{"formula": "Sr₄PbSe₅", "sg": "I4/m, #87", "xc": "SevenNet-l3i5 (machine-learned potential)", "unit cell volume (20 atoms) [Å³]": 622.0}
{"formula": "Mg₃TiCo₃Rh", "sg": "I2₁2₁2₁, #24", "xc": "PBEsol", "cell volume V (Z = 4) [Å³]": 426.9}
{"formula": "ZrSiAs", "sg": "P4/nmm, #129", "xc": "r2SCAN", "unit-cell volume (Z = 2) [Å³]": 109.0}
{"formula": "ordered In₁.₅Al₀.₅BN₃", "sg": "P31m, #157", "xc": "PBE", "conventional cell volume (12 atoms) [Å³]": 137.5, "volume per atom [Å³]": 11.46}
{"formula": "AlZr₃", "sg": "Pmm2, #25", "xc": "EAM (force field)", "unit-cell volume [Å³]": 89.36, "number of formula units Z": 1, "volume per atom [Å³]": 22.34}
{"formula": "NbSe", "sg": "P6̄m2, #187", "xc": "r²SCAN+rVV10", "conventional cell volume (Z = 1) [Å³]": 35.38, "volume per atom [Å³]": 17.69}
{"formula": "L12 YAl₃", "xc": "PET-OMat-S (machine-learned potential)", "unit cell volume [Å³]": 77.54, "number of formula units Z": 1, "volume per atom [Å³]": 19.39}
{"formula": "Cu2GeSSe2", "sg": "Cmc21", "xc": "rSCAN", "unit cell volume (Z = 4) [Å³]": 490.5}